First-principles data

Q: What does MACE-MPA-0 (machine-learned potential) give for monoclinic FeInO₄ (P2₁/c, No. 14)?
A: The cell volume V is 141.3 Å³ and the number of atoms in the cell is 12.

Q: What does PBEsol give for BeZn5S3Te3 (P3m1)?
A: The volume of the conventional unit cell is 269.7 Å³ and the number of formula units Z is 1.

Q: What does r2SCAN+D3(BJ) give for BaLaSi2 (Cmcm)?
A: The cell volume V (16 atoms) is 458.3 Å³ and the volume per atom is 28.64 Å³.

Task: estimate the r2SCAN+rVV10 result for CdBe2Se3 (Cc).
Answer: cell volume 485.3 Å³, number of formula units Z 4 and volume per atom 20.22 Å³

Q: What does r²SCAN give for β-barium pentafluoroaluminate?
A: The volume of the unit cell is 758.2 Å³ and the number of atoms in the cell is 56.

Task: estimate the PBEsol result for CsRbNaAlH6 (F-43m).
Answer: unit cell volume (40 atoms) 582.2 Å³

Q: What does PBEsol give for orthorhombic SnHg₂ZnTe₄ (Pmm2, No. 25)?
A: The unit-cell volume is 278.5 Å³, the number of atoms in the cell is 8 and the volume per atom is 34.81 Å³.

Task: estimate the r2SCAN+rVV10 result for monoclinic Li₃Pm₂YTe₆ (C2/m, No. 12).
Answer: cell volume V (Z = 2) 703.0 Å³

Task: estimate the r²SCAN result for hexagonal Mg₂Pd₃Zn₂Pb (P6₃/mmc, No. 194).
Answer: volume of the unit cell (Z = 2) 271.2 Å³

Task: estimate the r2SCAN+SOC result for WAlSe4 (Cmmm).
Answer: unit cell volume 269.6 Å³ and number of formula units Z 2

Task: estimate the HSE06 result for cubic TiTaWCo (F4̄3m, No. 216).
Answer: conventional cell volume (16 atoms) 239.0 Å³

Task: estimate the r²SCAN result for orthorhombic Rh₁₆W₇SeO₄₈ (Fmmm, No. 69).
Answer: unit-cell volume 3087 Å³, number of atoms in the cell 288 and volume per atom 10.72 Å³

Task: estimate the r²SCAN result for CeAuSn (F-43m).
Answer: unit cell volume (12 atoms) 328.3 Å³

Q: What does PBEsol give for trigonal Ti₂CN₄ (P3̄m1, No. 164)?
A: The unit cell volume is 72.27 Å³ and the number of atoms in the cell is 7.

Q: What does PET-OMat-S (machine-learned potential) give for tetragonal lead scandium niobate (P4/mmm, No. 123)?
A: The cell volume V (Z = 1) is 138.9 Å³ and the volume per atom is 13.89 Å³.

Task: estimate the r2SCAN+D3(BJ) result for BiSb3P4Se4 (P1).
Answer: volume of the conventional unit cell 339.8 Å³ and number of formula units Z 1